Calculated properties

Tl4BSe3Cl (R3m) by DFT (r2SCAN) => conventional cell volume (hexagonal axes) 822.1 Å³, number of formula units Z 3, volume per atom 30.45 Å³
Ti4RuPd (P4/mmm) by MACE-MPA-0 (machine-learned potential) => unit cell volume 93.89 Å³, number of atoms in the cell 6, volume per atom 15.65 Å³
magnesium silicon arsenide (R-3m) by DFT-PBEsol => unit cell volume (hexagonal axes) 227.6 Å³, number of formula units Z 3
Cu (Fm-3m) by DFT-PBE => volume of the conventional unit cell 48.00 Å³, number of atoms in the cell 4
Pb2SrS3 (Immm) by DFT-PBEsol => unit cell volume 312.9 Å³, number of formula units Z 2, volume per atom 26.08 Å³
HoAu3 (Pmmn) by DFT-PBEsol => unit-cell volume 151.0 Å³, number of atoms in the cell 8, volume per atom 18.87 Å³
PtAl4Ga (P4/mmm) by hybrid DFT (HSE06) => cell volume V 106.5 Å³, number of atoms in the cell 6
Li2ZnCl4 (P-42m) by DFT-PBEsol => unit cell volume (7 atoms) 157.2 Å³, volume per atom 22.45 Å³
Fe4Pd4Ni5 (I4/m) by PET-OMat-S (machine-learned potential) => volume of the unit cell (26 atoms) 329.5 Å³, volume per atom 12.67 Å³
BaSnTi2O6 (P4/mmm) by MACE-MPA-0 (machine-learned potential) => cell volume 127.5 Å³, number of atoms in the cell 10
HfPtSi (Pnma) by DFT-PBEsol => cell volume 189.4 Å³, number of atoms in the cell 12
Sn2Ge3S5 (C2/m) by DFT-PBEsol => unit cell volume 418.2 Å³, number of formula units Z 2
V2RuIrO8 (P2/m) by DFT (LDA) => conventional cell volume (Z = 1) 117.4 Å³
CsCl-type RhIn (Pm-3m) by OFR2 => unit-cell volume (Z = 1) 32.51 Å³
VMo2 (Cmcm) by DFT-PBEsol => cell volume V 174.1 Å³, number of formula units Z 4
CeLuPaO6 (Cmcm) by r²SCAN+U => cell volume 461.9 Å³, number of formula units Z 4
MoPtAu (Cmmm) by HISS => unit-cell volume (Z = 4) 187.7 Å³
ZnSiN2 (Pmc21) by hybrid DFT (HSE06) => conventional cell volume (8 atoms) 82.08 Å³, volume per atom 10.26 Å³
antiperovskite Sc3TlC by DFT-PBEsol => unit cell volume 91.04 Å³, number of formula units Z 1, volume per atom 18.21 Å³
KLaMgWO6 (Pc) by DFT (r2SCAN) => unit-cell volume (Z = 2) 248.4 Å³
TaWNb2P4 (Fmm2) by hybrid DFT (HSE06) => cell volume 488.6 Å³, number of formula units Z 4
WMoSi2 (Imm2) by hybrid DFT (HSE06) => unit cell volume 116.8 Å³, number of formula units Z 2, volume per atom 14.60 Å³
Ba4Cu3Zn (Pmm2) by DFT (r2SCAN) => volume of the conventional unit cell (8 atoms) 285.0 Å³, volume per atom 35.63 Å³
KSbTe (Cmme) by r²SCAN+rVV10 => unit cell volume 443.8 Å³, number of formula units Z 4, volume per atom 36.98 Å³